First-principles data

compound & symmetry & theory & remark & result \\
\hline
Mo$_2$BiCsO$_8$ & Pccm, orthorhombic & r²SCAN & - & volume of the conventional unit cell 404.2 Å³; number of atoms in the cell 24 \\
Zn$_2$BeP$_2$ & P4$_2$/nmc, tetragonal & r²SCAN & - & cell volume 659.2 Å³; number of formula units Z 8; volume per atom 16.48 Å³ \\
Au$_2$Ca$_2$Ba & Cmc2$_1$, orthorhombic & r²SCAN & - & conventional cell volume (Z = 4) 634.5 Å³; volume per atom 31.72 Å³ \\
Ti$_2$BaO$_5$ & Pmmn, orthorhombic & PBEsol & - & conventional cell volume (Z = 2) 236.8 Å³ \\
Ca2NbSbO7 & Ima2 & r²SCAN & - & volume of the conventional unit cell (44 atoms) 562.8 Å³; volume per atom 12.79 Å³ \\
AuAlAsI & R3m & PBE & - & volume of the conventional unit cell (hexagonal axes) 341.2 Å³; number of atoms in the cell 12 \\
Hf$_3$Lu$_4$N$_4$S$_6$ & Pm, monoclinic & HSE06 & - & conventional cell volume 310.9 Å³; number of formula units Z 1 \\
In$_3$Pd$_3$Pt$_3$Sc$_2$Zr & Imm2, orthorhombic & PET-MAD-S 1.6 (machine-learned potential) & - & unit cell volume (Z = 2) 422.8 Å³ \\
InAl$_3$Ba$_2$Se$_4$Te$_4$ & Pm, monoclinic & r2SCAN+D3(BJ)-ATM & - & volume of the unit cell 462.0 Å³; number of atoms in the cell 14; volume per atom 33.00 Å³ \\
gamma-CuTi & P4/nmm, tetragonal & PET-OMat-S (machine-learned potential) & - & unit cell volume 57.37 Å³; number of formula units Z 2 \\
Mo$_2$AlCsO$_8$ & P-3m1, trigonal & r²SCAN & - & unit cell volume (Z = 1) 217.6 Å³ \\
Cd$_2$As$_3$I & C2/c, monoclinic & PBEsol & - & cell volume (24 atoms) 630.7 Å³ \\
Cu$_2$CaSrO$_4$ & P4/mmm, tetragonal & r2SCAN+rVV10 & - & volume of the unit cell 97.76 Å³; number of atoms in the cell 8 \\
RhK$_2$As$_2$ & Cmcm, orthorhombic & PBEsol & - & volume of the conventional unit cell 526.8 Å³; number of atoms in the cell 20 \\
δ-MoC & - & PBEsol & - & unit cell volume 81.14 Å³; number of formula units Z 4 \\
TaAlO$_4$ & C2/m, monoclinic & MACE-MPA-0 (machine-learned potential) & - & cell volume V (Z = 4) 292.5 Å³; volume per atom 12.19 Å³ \\
Co$_8$Hf & I4/mmm, tetragonal & r²SCAN & - & cell volume 211.7 Å³; number of atoms in the cell 18 \\
Ta5SbAs3 & Cm & PET-OMAD-S (machine-learned potential) & - & volume of the unit cell 335.9 Å³; number of formula units Z 2 \\
SnHgCuAgS$_4$ & I-4, tetragonal & PET-OMAD-S (machine-learned potential) & - & unit-cell volume (Z = 2) 356.5 Å³ \\
Ga$_2$ZnGeN$_4$ & I-42m, tetragonal & r²SCAN & - & unit cell volume 181.4 Å³; number of formula units Z 2; volume per atom 11.34 Å³ \\
InBa$_3$P$_3$ & Pnma, orthorhombic & r²SCAN & - & unit cell volume (Z = 4) 891.5 Å³ \\
B2 AlSc & Pm-3m, cubic & PET-OMat-S (machine-learned potential) & - & unit-cell volume 38.64 Å³; number of formula units Z 1; volume per atom 19.32 Å³ \\
Mg$_2$Ge & P4/nmm, tetragonal & r²SCAN & - & unit-cell volume (6 atoms) 122.0 Å³ \\
C15 Co$_2$Zr & Fd-3m, cubic & rev-vdW-DF2 & - & unit-cell volume (24 atoms) 321.8 Å³; volume per atom 13.41 Å³ \\
Y2InGaO6 & P-6m2 & PBEsol & - & cell volume 131.8 Å³; number of formula units Z 1; volume per atom 13.18 Å³ \\
Nb$_2$Ti$_5$N$_7$ & C2/m, monoclinic & PBE & - & unit cell volume 278.6 Å³; number of atoms in the cell 28 \\
ScPSe$_2$S$_2$ & P-1, triclinic & r2SCAN+rVV10 & - & unit-cell volume (Z = 2) 284.2 Å³ \\
LuRbBr$_4$ & Cmc2$_1$, orthorhombic & PBE & - & unit cell volume 928.1 Å³; number of atoms in the cell 24 \\
Al$_2$BAs$_3$ & P3m1, trigonal & PBE & doubtful & cell volume (6 atoms) 122.4 Å³ \\
Cu2VGe & P4/mmm & r²SCAN & - & volume of the conventional unit cell 51.64 Å³; number of atoms in the cell 4 \\
Al$_6$Ni$_4$HfBa & P6/mmm, hexagonal & PBEsol & - & unit cell volume 190.9 Å³; number of atoms in the cell 12; volume per atom 15.91 Å³ \\
CdInAsS & R3m & HSE06 & - & cell volume (hexagonal axes, 12 atoms) 325.0 Å³ \\